PET-OMat-S (machine-learned potential) run on Fe2TeSeS2 in Pm finished: cell volume = 99.98 Å³, number of formula units Z = 1
r2SCAN+rVV10 run on Cs2ZrBr5Cl in I4mm finished: volume of the conventional unit cell = 616.1 Å³, number of atoms in the cell = 18
PET-OMat-S (machine-learned potential) run on In3GaTe4 in I-42m finished: cell volume = 521.1 Å³, number of formula units Z = 2
SevenNet-l3i5 (machine-learned potential) run on In2NAs in Pmn2_1 finished: conventional cell volume (8 atoms) = 173.1 Å³